- rhombohedral Pd$_{2}$CaSr$_{7}$O$_{12}$ (R32): r2SCAN meta-GGA longitudinal piezoelectric e constant maximised over direction 0.02 C m⁻², maximum longitudinal piezoelectric strain constant 0.2 pC/N, largest shear piezoelectric strain coefficient 0.3 pC/N, magnitude of the hydrostatic piezoelectric coefficient d$_{h}$ 0.0 pC/N, effective g$_{33}$ along the optimum direction 1.2 mV m/N, maximum piezoelectric coupling k² for the thickness mode 0.0 %
- triclinic V$_{2}$OF$_{5}$ (P1): r²SCAN+U and HSE06 longitudinal piezoelectric e constant maximised over direction 0.50 C m⁻², maximum longitudinal piezoelectric strain constant 3.7 pC/N, largest shear piezoelectric strain coefficient 5.6 pC/N, magnitude of the hydrostatic piezoelectric coefficient d$_{h}$ 7.0 pC/N, effective g$_{33}$ along the optimum direction 54.3 mV m/N, maximum piezoelectric coupling k² for the thickness mode 2.5 %